First-principles data

[r2SCAN+rVV10] (100) Sc₄RuCo surface (I422), 9.4 Å thick film: N(E) within ~0.2 eV of E_F = 0.810 states/eV per atom
[rev-vdW-DF2] HfZr₂ (P6/mmm): N(E) within ~0.2 eV of E_F = 0.777 states/eV per atom, average band velocity magnitude at E_F = 3.772 10⁵ m/s
[WC] (001) In₂BiTe surface (Cmcm), 9.2 Å thick film: N(E) within ~0.2 eV of E_F = 0.360 states/eV per atom
[r2SCAN] Co₄NbV₃ (I4/mmm): N(E) within ~0.2 eV of E_F = 1.102 states/eV per atom
[PBEsol] (101̄1) MgCu₆Zn₆ surface (P6/mmm), 3.8 Å thick film: N(E) within ~0.2 eV of E_F = 0.352 states/eV per atom
[HISS] (001) Y₆Rh₅Ga surface (Immm), 7.2 Å thick film: N(E) within ~0.2 eV of E_F = 0.559 states/eV per atom
[r2SCAN] TiNiCu₄Al₂ (Pmmm), -2% isotropic strain within the (010) plane: N(E) within ~0.2 eV of E_F = 0.577 states/eV per atom
[TM] Au₅InAl₄ (P4/mmm): N(E) within ~0.2 eV of E_F = 0.342 states/eV per atom
[WC] YCo (Cmcm), cell parameters taken from YAl: N(E) within ~0.2 eV of E_F = 1.093 states/eV per atom, average band velocity magnitude at E_F = 2.395 10⁵ m/s, spin polarisation near the Fermi level = -16.90 %, largest local magnetic moment (spin contribution) = 0.944 Bohr magnetons
[HSE06] (001) Mg₂Pd₂Ga₃ surface (C2/m), 18.6 Å thick film: N(E) within ~0.2 eV of E_F = 0.279 states/eV per atom
[PBEsol] Ru₃Zn (P6̄m2), +2% isotropic strain within the (101̄0) plane: N(E) within ~0.2 eV of E_F = 0.601 states/eV per atom, average band velocity magnitude at E_F = 4.856 10⁵ m/s, energy relative to the unstrained structure = 16.95 meV per atom, ⟨σ_∥⟩ (tension positive) = 9.709 GPa
[HSE06] TaNbCo₃Ag (R3m), cell parameters taken from TaNbCo₃Cu: N(E) within ~0.2 eV of E_F = 0.384 states/eV per atom
[vdW-DF-cx+SOC] FeCo₈ (I4/mmm): N(E) within ~0.2 eV of E_F = 1.059 states/eV per atom, largest local magnetic moment (spin contribution) = 2.533 Bohr magnetons, magnitude of the largest atomic orbital magnetic moment = 0.073 Bohr magnetons
[PBEsol] ZrTiC₂ (P3̄m1): N(E) within ~0.2 eV of E_F = 0.139 states/eV per atom, shear modulus (VRH average) = 168.9 GPa, modulus of elasticity (Hill average) = 412.8 GPa, elastic stiffness coefficient c11 = 453.8 GPa, elastic stiffness coefficient c12 = 147.2 GPa, elastic stiffness coefficient c13 = 152.5 GPa
[r2SCAN+SOC] TiNbCu₃Al (Amm2), cell parameters taken from TiNbRu₃Al: N(E) within ~0.2 eV of E_F = 0.803 states/eV per atom
[PBEsol] Au₃In₄ (R3̄m): N(E) within ~0.2 eV of E_F = 0.331 states/eV per atom
[HSE06] (112̄0) Sr₂CuGa surface (R3m), 8.7 Å thick film: N(E) within ~0.2 eV of E_F = 0.605 states/eV per atom
[HSE06] Ta2W3Ti4 (P-3m1) (remark: doubtful): N(E) within ~0.2 eV of E_F = 1.220 states/eV per atom
[HISS] Be₄ZrTi (Immm), -1% isotropic strain within the (001) plane: N(E) within ~0.2 eV of E_F = 0.348 states/eV per atom
[HSE06] cobalt (Pm3̄n) (remark: doubtful: the run may have ended in a false, metastable or unconverged electronic or spin state): N(E) within ~0.2 eV of E_F = 0.417 states/eV per atom, spin polarisation near the Fermi level = -51.17 %, largest local magnetic moment (spin contribution) = 2.188 Bohr magnetons [experiment: Co (phase not stated): ordered moment 1.71 μB (for Co, spin moment, 3d plus 4s, neutron diffraction)]
[PBEsol] SrCoNi₄ (P6̄m2), cell parameters taken from SrPtNi₄: N(E) within ~0.2 eV of E_F = 1.490 states/eV per atom, spin polarisation near the Fermi level = -75.90 %, largest local magnetic moment (spin contribution) = 1.724 Bohr magnetons
[WC] MnMo₇ (P4/mmm), +1.6% isotropic strain within the (100) plane: N(E) within ~0.2 eV of E_F = 0.858 states/eV per atom, spin polarisation near the Fermi level = 33.68 %, largest local magnetic moment (spin contribution) = 1.817 Bohr magnetons
[GAM] ZrV₃B₄ (Pmm2), cell parameters taken from ZrTa₃B₄: N(E) within ~0.2 eV of E_F = 0.439 states/eV per atom
[PBEsol] Hf₂Pd (I4/mmm) (remark: doubtful): N(E) within ~0.2 eV of E_F = 0.594 states/eV per atom, average band velocity magnitude at E_F = 4.848 10⁵ m/s